| compound | symmetry | method | second-order elastic constant C44 [GPa] | Hill-averaged Poisson ratio | polycrystalline P-wave velocity [km s⁻¹] | vt (polycrystal) [km s⁻¹] | Debye temperature (elastic) [K] | lab value |
|---|---|---|---|---|---|---|---|---|
| Ta₂NbCN₂ | P3m1 | PET-OMat-S (machine-learned potential) | 167.6 | 0.245 | 6.813 | 3.961 | 585.0 | - |
| ZrAuAl₂ | P4/mmm | PET-OMAD-S (machine-learned potential) | 73.07 | 0.282 | 4.905 | 2.702 | 347.8 | - |
| Sc₅Pd₄Zn | P4/mmm | PET-MAD-S 1.6 (machine-learned potential) | 41.82 | 0.321 | 4.660 | 2.395 | 304.8 | - |
| Y₂SO₆ | I4̄2m | MACE-MPA-0 (machine-learned potential) | 15.94 | 0.372 | 6.307 | 2.850 | 406.6 | Y2SO6 (C2/c): Debye temperature = 360 K (powder, calorimetric, common value for Y, La and Eu compounds, +/-50 K, heat-pulse calorimetry) |